compound	space group	system	functional	surface ionization energy [eV]
MgZnTeSe	R3m	(10-14) surface, ending in Zn over TeSe, from the bulk band edges	r²SCAN+rVV10	5.35
ZnBeTe2	Pmn21	(010) surface, ending in Te over Zn, from the bulk band edges	r²SCAN+rVV10	5.14
BiCa4NTe	Cmcm	(010) surface, terminated by 2 Ca, with BiTe beneath, from the bulk band edges	r²SCAN+rVV10	3.73
SrGd2ThAs4	P2/c	(121) surface	DFT-r2SCAN	3.98
iron(II) diphosphate	P-1	(001) surface, terminated by 2 O, with Fe beneath, from the bulk band edges	r²SCAN+U	5.94
Ti2Si2O7	C2/m	(001) surface, ending in Si over O, from the bulk band edges	DFT-HSE06	5.73
Ca2C3	C2/m	(010) surface	r²SCAN+rVV10	3.25
MoLa2O6	P-3c1	(0001) surface	DFT-r2SCAN	5.68
IrGd6O12	R-3	(0001) surface, terminated by 3 O, with 3 O and 3 Gd beneath, from the bulk band edges	DFT-r2SCAN	5.89
Tl3OAt	P6_3/mmc	(11-20) surface, 10.8 Å slab	DFT-r2SCAN	4.94
Cs3Y2Br9	R-3c	(11-20) surface, ending in 2 Br over 2 Cs, from the bulk band edges	r²SCAN+rVV10	6.29
potassium metaarsenate	P2_12_12_1	(001) surface, O-terminated, with K beneath, from the bulk band edges	DFT-HSE06	7.89
CuLaTeSe	P2_1/c	(112) surface, La2CuTeSe-terminated, with Se beneath, from the bulk band edges	DFT-HSE06	4.60
C14H10HgN6S2	C2/c	(20-1) surface, terminated by CNS (out of CHNS), with H (out of CH2), H (out of CH), half a plane of C, half a plane of C, Hg, HN, half a plane of C, half a plane of C, CHNS, C (out of CH), CH (out of CH2) and 2 N beneath, from the bulk band edges	DFT-HSE06	7.24
Pt3Rb2S4	Fmmm	(001) surface	DFT-r2SCAN	3.57
cubic germanium(II) telluride	Fm-3m	(110) surface, terminated by half a plane of GeTe, with GeTe beneath, from the bulk band edges	r²SCAN+rVV10	4.32
CuAu-I-type Ga2SbAs	-	(112) surface, Ga2SbAs-terminated, with Ga2SbAs beneath, from the bulk band edges	DFT-HSE06	4.90
wurtzite BeTe	P63mc	(21-30) surface, ending in BeTe over BeTe, from the bulk band edges	DFT-r2SCAN	5.28
CaFe2P4O14	P-1	(01-1) surface, terminated by 2 O, with O beneath, from the bulk band edges	DFT-HSE06	9.14
OsRb2O2F4	C2/m	(001) surface	r²SCAN+rVV10	5.11
Pb3Sn2SeTe4	I4/mmm	(100) surface, 8.9 Å film	DFT-r2SCAN	4.61
Zn2CdO3	Cc	(010) surface, 10.1 Å slab	DFT-PBEsol	5.68
PdNiZnF6	P-31c	(10-10) surface, terminated by half a plane of Pd2F4, with ZnNiF4 beneath, from the bulk band edges	DFT-HSE06	8.73
InCu2BSe4	I-4	(102) surface, terminated by half a plane of Se, with Cu2InBSe2 beneath, from the bulk band edges	DFT-r2SCAN	5.07